Simulation summary

Crystal & Space group & Theory & Result \\
\hline
ScPt4ZnGa2 & P4/mmm & r2SCAN meta-GGA & energy above hull 100 meV/atom; cohesive energy 5.05 eV/atom; states at Fermi level 0.26 per eV per atom; unenhanced Sommerfeld coefficient 4.96 mJ/(mol K²); density 14 g/cm³; formation energy with spin-orbit coupling -0.772 eV/atom \\
Fe3Ni7Pd2 & C2/m & r2SCAN meta-GGA & energy above hull 119 meV/atom; cohesive energy 4.58 eV/atom; states at Fermi level 0.87 per eV per atom; unenhanced Sommerfeld coefficient 24.6 mJ/(mol K²); density 9.33 g/cm³ \\
BaAu11Ge & C2/m & r2SCAN meta-GGA & energy above hull 42 meV/atom; cohesive energy 3.54 eV/atom; states at Fermi level 0.25 per eV per atom; unenhanced Sommerfeld coefficient 7.8 mJ/(mol K²); density 15.36 g/cm³; formation energy with spin-orbit coupling -0.189 eV/atom \\
Co4Ga & I4/m & r2SCAN meta-GGA & energy above hull 44 meV/atom; cohesive energy 4.38 eV/atom; states at Fermi level 0.68 per eV per atom; unenhanced Sommerfeld coefficient 8.05 mJ/(mol K²); density 8.91 g/cm³ \\
TiNiGa & P-6m2 & r2SCAN meta-GGA & energy above hull 69 meV/atom; cohesive energy 4.57 eV/atom; states at Fermi level 0.48 per eV per atom; unenhanced Sommerfeld coefficient 3.36 mJ/(mol K²); density 7.09 g/cm³ \\
Y3Sc2Mg3 & Immm & r2SCAN meta-GGA & energy above hull 36 meV/atom; cohesive energy 3.24 eV/atom; states at Fermi level 1.13 per eV per atom; unenhanced Sommerfeld coefficient 21.36 mJ/(mol K²); density 3.29 g/cm³ \\
Ca3PdPt8 & R-3m & r2SCAN meta-GGA & energy above hull 38 meV/atom; cohesive energy 5.43 eV/atom; states at Fermi level 0.61 per eV per atom; unenhanced Sommerfeld coefficient 17.3 mJ/(mol K²); density 13.47 g/cm³; formation energy with spin-orbit coupling -0.762 eV/atom \\
Ca3Au7Si4 & Imm2 & r2SCAN meta-GGA & energy above hull 31 meV/atom; cohesive energy 4.02 eV/atom; states at Fermi level 0.32 per eV per atom; unenhanced Sommerfeld coefficient 10.6 mJ/(mol K²); density 10.05 g/cm³; formation energy with spin-orbit coupling -0.552 eV/atom \\